crystal; symmetry; functional; remark; result
tetragonal CoMg8; I4/mmm, no. 139; DFT-r2SCAN; -; "cell volume 369.5 Å³; number of formula units Z 2; volume per atom 20.53 Å³"
VCu3; Fm-3m; r²SCAN+rVV10; -; "unit-cell volume 188.4 Å³; number of formula units Z 4"
3R-WS2; -; PBE+D3(BJ); -; "cell volume V (hexagonal axes, 9 atoms) 156.2 Å³; volume per atom 17.35 Å³"
triclinic Zr2Te4O11Cl2; P-1, no. 2; r²SCAN+rVV10; -; volume of the unit cell (38 atoms) 638.0 Å³
rhombohedral PbPd2Lu2Li2Si; R3m, no. 160; DFT-r2SCAN; -; conventional cell volume (hexagonal axes, 24 atoms) 417.5 Å³
rhombohedral Pt2Te3; R-3m, no. 166; r²SCAN+rVV10; -; cell volume (hexagonal axes, Z = 6) 858.6 Å³
orthorhombic Tl3B2Ta2NbO12; Amm2, no. 38; DFT-PBEsol; -; "volume of the conventional unit cell 534.9 Å³; number of formula units Z 2"
orthorhombic Os2Mn3Si; Immm, no. 71; DFT-r2SCAN; -; "unit cell volume 313.9 Å³; number of formula units Z 4"
tetragonal Pt4Nb; I4/m, no. 87; DFT (LDA); -; unit cell volume (10 atoms) 150.7 Å³
trigonal ZnHgTe2; P3m1, no. 156; DFT-r2SCAN; -; "conventional cell volume 255.8 Å³; number of formula units Z 2"
orthorhombic SnCa2P2; Cmc21, no. 36; DFT-r2SCAN; -; conventional cell volume (Z = 4) 489.3 Å³
corundum-type Ti2O3; R-3c, no. 167; DFT-PBEsol; -; "volume of the unit cell (hexagonal axes) 306.1 Å³; number of formula units Z 6"
Ge2SnClF7; Cm; rev-vdW-DF2; -; "cell volume V 396.6 Å³; number of formula units Z 2"
rhombohedral BiKO3; R-3, no. 148; DFT-r2SCAN; -; volume of the unit cell (hexagonal axes, 30 atoms) 513.0 Å³
orthorhombic Cu2BaSe2; Pnma, no. 62; r²SCAN+D3; -; volume of the conventional unit cell (Z = 4) 423.8 Å³
monoclinic GaInSSe; Cm, no. 8; DFT (LDA); doubtful: it relaxed to a cell whose proportions differ from the given one's by over 8%; conventional cell volume (8 atoms) 175.2 Å³
tetragonal ZnIrBa2N; P4/mmm, no. 123; BEEF-vdW; -; conventional cell volume (Z = 1) 130.8 Å³
orthorhombic CoSrOTe; Cmcm, no. 63; MACE-MPA-0 (machine-learned potential); doubtful: it relaxed to a cell whose proportions differ from the given one's by over 8%; "conventional cell volume 388.1 Å³; number of atoms in the cell 16"
tetragonal PbZnCdSe4; I-4, no. 82; PET-OMat-S (machine-learned potential); -; "unit-cell volume (14 atoms) 411.2 Å³; volume per atom 29.37 Å³"
TaNb2N3; R32; AM05; -; "unit cell volume (hexagonal axes, 18 atoms) 193.1 Å³; volume per atom 10.73 Å³"
tetragonal Mo3B; P42/n, no. 86; DFT-r2SCAN; -; unit-cell volume (Z = 8) 419.2 Å³
rhombohedral NbHfC2; R-3m, no. 166; MACE-MPA-0 (machine-learned potential); -; "conventional cell volume (hexagonal axes) 142.9 Å³; number of formula units Z 3; volume per atom 11.91 Å³"
rhombohedral AlMo; R-3m, no. 166; DFT-PBEsol; -; "cell volume (hexagonal axes, 6 atoms) 91.51 Å³; volume per atom 15.25 Å³"
cubic BaB6; Pm-3m, no. 221; DFT-PBEsol; -; "volume of the conventional unit cell 76.23 Å³; number of formula units Z 1"